Calculated properties

Ta3Nb2Ir [Cmmm] / r2SCAN / heat of formation: -0.3 eV/atom
Rb3PmF6 [P2_1/c] / r2SCAN / energy separation ΔE to the next valence band: 0.00 eV
CuInZrTe3 [Cmcm] / r2SCAN+rVV10 / Cu 3d PDOS at EF (states/eV/Cu atom): 0.011 / In 5s PDOS at EF (states/eV/In atom): 0.018 / In 5p PDOS at EF (states/eV/In atom): 0.004 / Zr 4d PDOS at EF (states/eV/Zr atom): 0.096 / Te 5s PDOS at EF (states/eV/Te atom): 0.001 / Te 5p PDOS at EF (states/eV/Te atom): 0.025
Al(111) coating on Hf-terminated HfB2(0001) / r2SCAN+rVV10 / separation work: 3.73 J/m2 / adhesion energy Wad (capped at twice the metal's surface energy): 2.06 J/m2 / equilibrium wetting angle θeq: 0 deg / vertical distance across the interface: 2.37 Å